Calculations on free holes in S3 Tl2 Zr1 (space group P2₁/m) with r²SCAN with spin–orbit coupling (remark: The undoped crystal's own electrons and holes change the coefficient by 10 μV/K or more up to 10¹⁸ per cm³ at 900 K, and the second set's often at heavier doping and lower temperature too. Those values hang on the gap, and on giving electrons and holes the same relaxation time. r2SCAN usually makes a gap too narrow. HSE06 gives these bands a gap of 1.31 eV) yield a Seebeck coefficient at 900 K (doping 1e+18 per cm³) of 524 μV/K, a Seebeck coefficient at 900 K (doping 1e+19 per cm³) of 368 μV/K, a Seebeck coefficient at 900 K (doping 1e+20 per cm³) of 183 μV/K and a Seebeck coefficient at 900 K (doping 1e+21 per cm³) of 67 μV/K.